Au2Cu3Zn2 (C2/m, no. 12) by r²SCAN => (ρλ)_max (worst transport axis) 10.4 ×10⁻¹⁶ Ω m²
strontium stannate (Cmcm, no. 63), Sr-site vacancy by r2SCAN with HSE06 band edges (remark: further charges may be stable) => zero-phonon line (ZPL) for electron capture at q = -1 2.34 eV, lattice relaxation energy for electron capture by the -1 charge state 1.13 eV, mean energy of the phonons coupled to electron capture by a center of charge -1 46 meV, HR factor S, lower limit (e⁻ capture, charge state -1) 24.8, classical electron capture barrier ΔEb (initial charge -1) 0.32 eV, PL peak position for radiative electron capture by the -1 charge state 1.21 eV
Pa2AsON (P3m1) by r²SCAN => atomic volume 18 Å^3/atom
red mercury(II) iodide by HSE06+SOC => intrinsic Seebeck coefficient along the a axis at 900 K -637 μV/K, Sc (undoped, 900 K) -760 μV/K
As3Ba3Pd2 (Cmcm, no. 63) by r2SCAN+rVV10 => average imaginary part of the interband relative permittivity (800–2500 nm) 6.9
AlGaPd (F-43m, no. 216) by r²SCAN => PDOS(EF) of palladium 4d orbitals per eV per atom of Pd 0.16, PDOS(EF) of gallium 4s orbitals per eV per atom of Ga 0.062, PDOS(EF) of gallium 4p orbitals per eV per atom of Ga 0.40, PDOS(EF) of aluminum 3p orbitals per eV per atom of Al 0.33
Ni3P (110)/Si (110) interface by r2SCAN+rVV10 (remark: this method failed a lab check: work of separation) => work of separation (WoS) 2.55 J/m²
Co4Mn3Sb (I4/mmm, no. 139) by r²SCAN => unscreened free-carrier plasma energy ħω_p 3.06 eV, lowest principal unscreened plasma frequency 2.91 eV, energy of the lowest-lying plasmon 16.15 eV, solar absorptance αs (opaque) 49 %, visible transmittance T_vis at a film thickness of 10 nm 20 %, width of the hyperbolic frequency range 0.00 eV